HSE06 predicts that CaYNO (space group P4/mmm) has a conventional cell volume of 56.89 Å³ and a number of formula units Z of 1.
PET-OMAD-S (machine-learned potential) gives Cd₂PbS₂Se (space group P1, #1) a volume of the unit cell of 281.5 Å³ and a number of formula units Z of 2.
HSE06 gives face-centered cubic titanium a cell volume V of 69.36 Å³, a number of atoms in the cell of 4 and a volume per atom of 17.34 Å³.
PET-OMAD-S (machine-learned potential) gives AgZnAlSe₃ (space group P1, #1) a cell volume (Z = 1) of 141.3 Å³.
PET-OMAD-S (machine-learned potential) gives MgCdSe₂ (space group P3m1, #156) a unit cell volume of 108.7 Å³ and a number of formula units Z of 1.
PBEsol gives Ga₃AlAs₄ (space group P3m1, #156) a cell volume of 182.1 Å³ and a number of formula units Z of 1.
r²SCAN-L predicts that PtNiCoAl3 (space group P4mm) has a cell volume V (6 atoms) of 75.36 Å³.
r²SCAN gives Mg₃Zn₂Cd₃Te₈ (space group Pm, #6) a unit cell volume of 526.9 Å³ and a number of formula units Z of 1.
PBEsol predicts that Al (space group Fm-3m) has a unit cell volume of 64.61 Å³ and a number of atoms in the cell of 4.
rev-vdW-DF2 predicts that TaTeS (space group R3m) has a unit cell volume (hexagonal axes, 9 atoms) of 205.6 Å³.
r²SCAN predicts that Ni₂PdO₄ (space group Cmmm, #65) (remark: not the ground state) has a unit cell volume of 149.5 Å³, a number of formula units Z of 2 and a volume per atom of 10.68 Å³.
r²SCAN predicts that Sr₂Cu₃Zn₂ (space group C2/m, #12) has a conventional cell volume (14 atoms) of 290.8 Å³ and a volume per atom of 20.77 Å³.